According to PBEsol, MgScCu2 [Fm-3m] has a lowest optical phonon at the zone centre (negative if imaginary) of 104.2 cm⁻¹, a mean linear thermal expansion coefficient at 300 K of 15.69 10⁻⁶/K, a mean Grüneisen parameter at 300 K of 1.662, a heat capacity at constant pressure at 300 K of 97.76 J/(mol K) and an entropy at 298.15 K of 136.84 J/(mol K).

At the a learned potential, harmonic, on a structure that the potential relaxed and DFT didn't level, Na3Mg6AlP6O24 [R-3c, No. 167] (element: Mg) shows a ratio of the lowest phonon gap's upper edge to its lower (1 if there is no gap) by a learned potential of 1.38, a zero-point energy by a learned potential of 92.1 meV per atom, a vibrational entropy at 298 K by a learned potential of 572 J/(mol K), a mean frequency of Mg's vibrations by a learned potential of 291 cm⁻¹ and a root-mean-square displacement of Mg along one axis at 298 K by a learned potential of 0.097 Å.

At the r2SCAN level, Ca2PdAl3 [R-3m, No. 166] shows an energy above hull of 34 meV/atom, a cohesive energy of 3.74 eV/atom, a states at Fermi level of 0.47 per eV per atom, an unenhanced Sommerfeld coefficient of 6.66 mJ/(mol K²) and a density of 3.69 g/cm³.

According to r2SCAN, Ru2GaB [Cmcm] has an energy above hull of 0.0 meV/atom, a cohesive energy of 5.76 eV/atom, a states at Fermi level of 0.31 per eV per atom, an unenhanced Sommerfeld coefficient of 2.96 mJ/(mol K²) and a density of 9.93 g/cm³.

At the r2SCAN level, Ca3AlO [Pm-3m, No. 221] shows a lowest optical phonon at the zone centre (negative if imaginary) of 148.3 cm⁻¹, a mean linear thermal expansion coefficient at 300 K of 14.61 10⁻⁶/K, a mean Grüneisen parameter at 300 K of 1.396, a heat capacity at constant pressure at 300 K of 118.80 J/(mol K) and an entropy at 298.15 K of 146.10 J/(mol K).

According to PBEsol+DMFT, FeTlAl [I4mm, No. 107] has an electronic heat capacity coefficient γ of 11.079 mJ/(mol K²).

At the r2SCAN level, CrMnAl [I4mm, No. 107] shows an energy above hull of 63 meV/atom, a cohesive energy of 3.59 eV/atom, a states at Fermi level of 0.60 per eV per atom, an unenhanced Sommerfeld coefficient of 4.23 mJ/(mol K²) and a density of 5.28 g/cm³.

At the PBEsol+DMFT level, Ru2CoPt4Cu [P4/mmm, No. 123] (ε_biax = -0.5% in the (001) plane) shows an electronic heat capacity coefficient γ of 81.20 mJ/(mol K²).

At the r2SCAN level, Sr3Ni2Zn4 [C2/m, No. 12] shows an energy above hull of 79 meV/atom, a cohesive energy of 2.43 eV/atom, a states at Fermi level of 0.54 per eV per atom, an unenhanced Sommerfeld coefficient of 11.43 mJ/(mol K²) and a density of 5.17 g/cm³.

At the r2SCAN level, SrPtAu2In [Imm2, No. 44] shows an energy above hull of 98 meV/atom, a cohesive energy of 3.97 eV/atom, a states at Fermi level of 0.40 per eV per atom, an unenhanced Sommerfeld coefficient of 4.70 mJ/(mol K²), a density of 11.55 g/cm³ and a formation energy with spin-orbit coupling of -0.612 eV/atom.

According to r2SCAN, La2NiPd3Ge4 [P-4m2] has an energy above hull of 37 meV/atom, a cohesive energy of 4.85 eV/atom, a states at Fermi level of 0.59 per eV per atom, an unenhanced Sommerfeld coefficient of 13.8 mJ/(mol K²) and a density of 8.27 g/cm³.

At the PBEsol+DMFT level, HfV2InC [P4/mmm, No. 123] shows an electronic heat capacity coefficient γ of 14.770 mJ/(mol K²).

At the r2SCAN level, BaAu6Si [R-3m, No. 166] shows an energy above hull of 40 meV/atom, a cohesive energy of 3.77 eV/atom, a states at Fermi level of 0.35 per eV per atom, an unenhanced Sommerfeld coefficient of 6.64 mJ/(mol K²), a density of 12.6 g/cm³ and a formation energy with spin-orbit coupling of -0.365 eV/atom.

At the harmonic phonons (r2SCAN, with PBEsol+U's Born charges) level, ErMn2H6 [F-43m, No. 216] (element: Mn) shows a ratio of the lowest phonon gap's upper edge to its lower (1 if there is no gap) by r2SCAN of 1.44, a zero-point energy by r2SCAN of 142.7 meV per atom, a vibrational entropy at 298 K by r2SCAN of 126.9 J/(mol K), a harmonic heat capacity at 298 K by r2SCAN of 112.5 J/(mol K), a mean frequency of Mn's vibrations by r2SCAN of 206 cm⁻¹ and a mean force constant of Mn by r2SCAN of 265 N/m.

According to PBEsol, BaAl2Te4 [I422] has a lowest optical phonon at the zone centre (negative if imaginary) of 26.30 cm⁻¹, a mean linear thermal expansion coefficient at 300 K of 14.65 10⁻⁶/K, a thermal expansion coefficient across the c axis at 300 K of 17.49 10⁻⁶/K, a thermal expansion coefficient along the c axis at 300 K of 8.974 10⁻⁶/K, a mean Grüneisen parameter at 300 K of 0.963 and a heat capacity at constant pressure at 300 K of 167.30 J/(mol K).

According to r2SCAN, HfIrSn [F-43m, No. 216] has a lowest optical phonon at the zone centre (negative if imaginary) of 138.1 cm⁻¹, a mean linear thermal expansion coefficient at 300 K of 6.936 10⁻⁶/K, a mean Grüneisen parameter at 300 K of 1.704, a heat capacity at constant pressure at 300 K of 75.54 J/(mol K) and an entropy at 298.15 K of 121.20 J/(mol K).

At the r2SCAN+rVV10 level, melt-quenched amorphous SiO2-K2O-B2O3 (molar ratio 70.1:19.5:10.4) (remark: a learned potential made the glass) shows a vibrational entropy at 300 K of 2.18 k_B per atom and a zero-point energy of 95.4 meV/atom.

At the r2SCAN level, Sr3Ta6Si4O26 [P-62m, No. 189] shows an isochoric heat capacity (50 K) of 148 J/(mol K), an isochoric heat capacity (100 K) of 324 J/(mol K), an isochoric heat capacity (200 K) of 566 J/(mol K), an isochoric heat capacity (298 K) of 702 J/(mol K), an isochoric heat capacity (600 K) of 874 J/(mol K) and an isochoric heat capacity (1000 K) of 932 J/(mol K).

At the r2SCAN level, ordered Ba0.5Sr0.5PdTl2 [Amm2, No. 38] shows an energy above hull of 3 meV/atom, a cohesive energy of 3.04 eV/atom, a states at Fermi level of 0.48 per eV per atom, an unenhanced Sommerfeld coefficient of 4.48 mJ/(mol K²), a density of 9.71 g/cm³ and a formation energy with spin-orbit coupling of -0.526 eV/atom.

According to r2SCAN, EuBiVO5 [P-1] has an energy above hull of 0.0 meV/atom, a cohesive energy of 5.44 eV/atom, a states at Fermi level of 0.42 per eV per atom, an unenhanced Sommerfeld coefficient of 7.84 mJ/(mol K²), a density of 6.62 g/cm³ and a formation energy with spin-orbit coupling of -2.471 eV/atom.

According to r2SCAN, LaPt4Ga6 [P-6m2, No. 187] has an energy above hull of 8 meV/atom, a cohesive energy of 4.81 eV/atom, a states at Fermi level of 0.37 per eV per atom, an unenhanced Sommerfeld coefficient of 9.7 mJ/(mol K²), a density of 11.68 g/cm³ and a formation energy with spin-orbit coupling of -0.824 eV/atom.

At the r2SCAN level, Hf4GaSb [P4/mcc, No. 124] shows an energy above hull of 73 meV/atom, a cohesive energy of 5.61 eV/atom, a states at Fermi level of 0.39 per eV per atom, an unenhanced Sommerfeld coefficient of 5.52 mJ/(mol K²), a density of 12.08 g/cm³ and a formation energy with spin-orbit coupling of -0.471 eV/atom.

At the PBEsol+DMFT level, ZrMo3C4 [I4/mmm, No. 139] shows an electronic heat capacity coefficient γ of 11.680 mJ/(mol K²).

At the r2SCAN+rVV10 level, melt-quenched amorphous Te57Ge23Sn14Si6 (remark: a learned potential made the glass) shows a vibrational entropy at 300 K of 5.60 k_B per atom and a zero-point energy of 21.0 meV/atom.